Compound & Symmetry & System & Method & Remark & Result \\
\hline
Zn₃La₃Ge & Imm2 & - & r²SCAN & - & magnetization M 0.00 μB/atom \\
AlInSc & P-6m2 & - & r²SCAN & - & absorption cross section per unit volume of a small sphere in water from 400 to 700 nm 12 μm²/μm³; absorption cross section per unit volume of a small sphere in water from 700 to 1350 nm 5.1 μm²/μm³ \\
Zn₃Cu₉Ca₂ & C222 & neutral Cu vacancy defect, Wyckoff position 8l (0.25, 0.06, 0.75), in the Cu-rich limit & r²SCAN & - & E_f (unrelaxed) 0.68 eV; change in total magnetic moment 0.0 μB \\
M-type lutetium tantalate & - & self-trapped electron polaron & r²SCAN & - & E_ST 0.64 eV; level position below the CBM 1.61 eV; energy cost of the lattice distortion 0.97 eV; activation energy for hopping 0.16 eV \\
V6CoSn & Pm-3 & - & r²SCAN & - & Fermi-level DOS projected onto V 3d orbitals (per eV per V atom) 1.20; Fermi-level DOS projected onto Co 3d orbitals (per eV per Co atom) 0.56; Fermi-level DOS projected onto Sn 5s orbitals (per eV per Sn atom) 0.027; Fermi-level DOS projected onto Sn 5p orbitals (per eV per Sn atom) 0.14 \\
IrSbSe₄ & C2/m & - & r²SCAN+rVV10 & - & Sb-site V_zz -10.3 ×10²¹ V/m²; electric field gradient asymmetry η at the antimony nucleus 0.55; Sb quadrupolar coupling magnitude 136 MHz; highest nuclear quadrupole resonance frequency of antimony 38.7 MHz \\
AlIn₂As₃ & Imm2 & - & r²SCAN & without LO-TO splitting & highest-frequency Γ mode without LO–TO splitting 343 cm-1 \\
Sn₂Al₃NiLa₃ & P-62m & - & r²SCAN & - & Fermi-level density of states 0.61 per eV per atom \\
Ni₃Ba₂Si₅ & Ibam & - & r²SCAN & - & reflectance at 450 nm 40 %; reflectance at 550 nm 43 %; reflectance at 633 nm 43 %; reflectance at 650 nm 44 % \\
WAl5 & P6322 & electrons & r²SCAN + SOC & The undoped crystal's own electrons and holes change the coefficient by 10 μV/K or more up to 10²¹ per cm³ at 300 K, up to 10²¹ at 600 K and up to 10²¹ at 900 K, and the second set's often at heavier doping and lower temperature too. Those values hang on the overlap, and on giving electrons and holes the same relaxation time. HSE06 gives these bands no gap & Seebeck coefficient at 900 K and a carrier concentration of 1e+18 cm⁻³ -5 μV/K; Seebeck coefficient at 900 K and a carrier concentration of 1e+19 cm⁻³ -5 μV/K; Seebeck coefficient at 900 K and a carrier concentration of 1e+20 cm⁻³ -5 μV/K; Seebeck coefficient at 900 K and a carrier concentration of 1e+21 cm⁻³ -4 μV/K \\
HfTe₄ & P2₁/m & - & HSE06 & - & computed smallest direct band-gap energy E_g,dir 0.74 eV \\
ScYLa₂S₆ & P2₁/c & hole-type charge carriers & HSE06 + SOC & - & Seebeck coefficient at 600 K and a carrier concentration of 1e+18 cm⁻³ 561 μV/K; Seebeck coefficient at 600 K and a carrier concentration of 1e+19 cm⁻³ 364 μV/K; Seebeck coefficient at 600 K and a carrier concentration of 1e+20 cm⁻³ 186 μV/K; Seebeck coefficient at 600 K and a carrier concentration of 1e+21 cm⁻³ 79 μV/K \\
CuNbS3 & Pnma & W on Nb's site, in the growth that favours it most & r²SCAN with HSE06 band edges & further charges may be stable & defect formation energy at mid-gap 0.59 eV \\
FeCaTeO₆ & P312 & - & r²SCAN+U & - & elastic tensor component C11 230 GPa; elastic tensor component C12 111 GPa; elastic tensor component C13 57.4 GPa; elastic tensor component C33 121 GPa; elastic tensor component C44 46.0 GPa; elastic tensor component C15 -15.3 GPa \\
Zn₄Zr₃Y & R-3m & - & r²SCAN & - & elastic tensor component C11 172 GPa; elastic tensor component C12 71.9 GPa; elastic tensor component C13 53.2 GPa; elastic tensor component C33 181 GPa; elastic tensor component C44 38.4 GPa; elastic tensor component C14 -21.5 GPa \\
In2AsP & I-42d & O on As's site & HSE06 & - & (+1/0) donor level above the valence band 0.91 eV; (+1/0) donor level below the conduction band 0.00 eV \\
CdZnO2 & Pna21 & - & HSE06 + SOC & - & conductivity-to-relaxation-time ratio (undoped, a direction, 900 K) 0.00042 ×10¹⁸ per Ω m s; ratio of b-axis electrical conductivity to relaxation time at 900 K without doping 0.00042 ×10¹⁸ per Ω m s; undoped conductivity σ along lattice vector c divided by scattering time τ at 900 K 0.00041 ×10¹⁸ per Ω m s \\
FeAsO4 & Pmn21 & Ge substituting for Fe, 1 in 4 & PBEsol & not the ground state & cell parameter a 5.773 Å; b lattice parameter 4.890 Å; c-axis length 4.695 Å; mean distance between the dopant and its 6 nearest neighbours 1.936 Å; volume change per atom -1.321 % \\
Ge₃O₄ & Pbam & - & r²SCAN & - & elastic tensor component C11 136 GPa; elastic tensor component C12 81.4 GPa; elastic tensor component C13 58.3 GPa; elastic tensor component C22 70.0 GPa; elastic tensor component C23 38.0 GPa; elastic tensor component C33 265 GPa \\
Y5As4Se & Immm & - & r²SCAN & - & Fermi-level density of states 0.19 per eV per atom \\
Au₂Rh₂V & I4/mmm & - & r²SCAN + SOC & - & net spin magnetization 0.13 T \\
Sn₂Au₃Pd₂ & C2/m & - & r²SCAN & - & volume 18.2 Å³ per atom \\
CoPt3O8 & R-3m & - & r²SCAN+rVV10 & - & volume 11.3 Å³ per atom \\
Na2LiAs & P63/mmc & - & r²SCAN & - & As 4s electron count per atom (filled states) 1.7; centre of gravity of the occupied As 4s states with respect to the top of the valence band -9.22 eV; As 4p electron count per atom (filled states) 4.8; centre of gravity of the occupied As 4p states with respect to the top of the valence band -1.10 eV \\